First-principles data

compound & space group & functional & remark & result \\
\hline
hexagonal SiSn & P6_3mc, No. 186 & LDA & - & cell volume V 106.8 Å³; number of formula units Z 2; volume per atom 26.70 Å³ \\
tetragonal PbCs2Cl5Br & I4mm, No. 107 & PBEsol & - & cell volume (18 atoms) 577.4 Å³; volume per atom 32.08 Å³ \\
hexagonal NiCoFe2 & P-6m2, No. 187 & MEAM (force field) & - & cell volume (4 atoms) 45.74 Å³ \\
Hf3ZrC2N2 & I4/mmm & r²SCAN & - & cell volume V 193.6 Å³; number of formula units Z 2 \\
rhombohedral MgCd4S4Se & R3m, No. 160 & PBEsol & - & unit cell volume (hexagonal axes) 747.6 Å³; number of atoms in the cell 30 \\
orthorhombic Zn3Ge3P4F4 & Imm2, No. 44 & SevenNet-l3i5 (machine-learned potential) & - & unit cell volume (Z = 2) 512.4 Å³ \\
monoclinic B2NSb & C2/m, No. 12 & rev-vdW-DF2 & doubtful: the cells may differ in a second way, such as a distortion that only some of them made, so their differences needn't come from the stated change & unit cell volume 206.8 Å³; number of atoms in the cell 16 \\
W6Mo2Cr & Fmmm & r²SCAN & - & volume of the unit cell (36 atoms) 554.8 Å³; volume per atom 15.41 Å³ \\
CdPSe3 & R-3 & HSE06+D3(BJ) & - & unit cell volume (hexagonal axes) 702.8 Å³; number of atoms in the cell 30 \\
VGe & P213 & PBEsol & - & unit cell volume 111.7 Å³; number of atoms in the cell 8 \\
trigonal GaCaGeH & P3m1, No. 156 & PET-OMat-S (machine-learned potential) & - & volume of the unit cell 71.34 Å³; number of formula units Z 1 \\
Be2SeS & P-4m2 & PBEsol & - & unit cell volume 62.04 Å³; number of atoms in the cell 4 \\
tetragonal AlAg2BSe4 & I-4, No. 82 & r²SCAN & - & unit cell volume (Z = 2) 349.0 Å³ \\
cubic ZnNi6Fe & Fm-3m, No. 225 & r²SCAN & - & unit cell volume (Z = 4) 348.5 Å³; volume per atom 10.89 Å³ \\
Ba4TiIr3O12 & R-3m & r²SCAN & - & conventional cell volume (hexagonal axes, 60 atoms) 813.0 Å³ \\
cubic In2Cu & Fm-3m, No. 225 & HSE06 & - & volume of the unit cell (12 atoms) 255.0 Å³ \\
rhombohedral ZnCd6S7 & R3m, No. 160 & PET-OMat-S (machine-learned potential) & - & unit cell volume (hexagonal axes, 42 atoms) 1062 Å³; volume per atom 25.29 Å³ \\
NiTeO3·H2O & Cc & r²SCAN+U & - & unit cell volume 381.8 Å³; number of atoms in the cell 32 \\
monoclinic OsAsSe & P2_1/c, No. 14 & PBEsol & - & unit-cell volume 210.6 Å³; number of formula units Z 4 \\
KSrTa2O6 & P4/mmm & r²SCAN+rVV10 & - & unit cell volume 128.0 Å³; number of atoms in the cell 10 \\
hexagonal MgBaOS & P6_3mc, No. 186 & PBEsol+D3(BJ) & - & volume of the unit cell 173.5 Å³; number of formula units Z 2 \\
moctezumite (UPbTe2O8) & - & r²SCAN+rVV10 & - & cell volume V (48 atoms) 738.2 Å³; volume per atom 15.38 Å³ \\
In2BiSbTe4 & P2/m & r²SCAN & - & unit-cell volume 263.0 Å³; number of formula units Z 1 \\
monoclinic PtPdBa4I2 & P2/m, No. 10 & r²SCAN+rVV10 & - & volume of the conventional unit cell 307.6 Å³; number of atoms in the cell 8 \\